First-principles data

[r2SCAN+rVV10] KGa2SbSe2 [P-4m2]: volumetric mass density = 4.66 g/cm³, decomposition energy ΔE_d (compound minus competing phases) = 101 meV/atom, cohesion energy = 3.25 eV per atom
[r²SCAN] Ti6Ge (titanium germanide) [Cmcm, #63]: volumetric mass density = 5.16 g/cm³, decomposition energy ΔE_d (compound minus competing phases) = 43 meV/atom, cohesion energy = 4.81 eV per atom, density of states at the Fermi level = 0.58 per eV per atom
[r²SCAN] UAu2Si2 (uranium gold silicide) [P4/nmm, #129]: volumetric mass density = 12 g/cm³
[r2SCAN+D3(BJ)] In5Ga3Te8 [P3m1]: volumetric mass density = 5.524 g/cm³, mean NN distance = 2.715 Å, lattice parameter a = 4.217 Å, length of lattice vector c = 35.22 Å, avg. NN distance at the Te site (3 neighbors) = 2.782 Å
[r²SCAN] RaBa2SrCe4As8 [C2/m, #12]: volumetric mass density = 5.86 g/cm³, decomposition energy ΔE_d (compound minus competing phases) = 47 meV/atom, cohesion energy = 4.35 eV per atom
[r2SCAN+rVV10] DyAlCO [P63mc]: volumetric mass density = 6.80 g/cm³, decomposition energy ΔE_d (compound minus competing phases) = 23 meV/atom
[r2SCAN+rVV10] amorphous Ta71Ti17Ge12 oxide (remark: a learned potential made the glass): specific mass = 6.47 g/cm³
[r²SCAN] Sc16Al5N12 [Pmma]: volumetric mass density = 3.81 g/cm³, decomposition energy ΔE_d (compound minus competing phases) = 43 meV/atom, cohesion energy = 5.93 eV per atom, density of states at the Fermi level = 0.28 per eV per atom
[r²SCAN] Mo2Fe21B6 (molybdenum iron boride) [Fm-3m, #225]: volumetric mass density = 7.84 g/cm³
[r2SCAN+U] Y2CoRuO6 [P21/c]: volumetric mass density = 6.30 g/cm³
[r²SCAN] Ni3Cu3Te (nickel copper telluride) [Amm2, #38]: volumetric mass density = 8.31 g/cm³, decomposition energy ΔE_d (compound minus competing phases) = 38 meV/atom, cohesion energy = 4.01 eV per atom, density of states at the Fermi level = 0.64 per eV per atom
[r2SCAN+rVV10] Ge28Sb9Te63 glass (remark: a learned potential made the glass): specific mass = 5.55 g/cm³